Computed values

CsGeI₂Br (No. 7) / HSE06 with spin-orbit coupling / VBM Rashba splitting coefficient calculated with HSE06: 0.19 eV Å / overall single-axis fraction of the CBM spin texture (HSE06): 98 % / direct–fundamental bandgap difference ΔEg in HSE06 with SOC: 0.00 eV / overall proportion of VBM spin polarization along one axis from HSE06: 65 % / valley splitting Δv of the valence band edge at the HSE06 level: 0.000 meV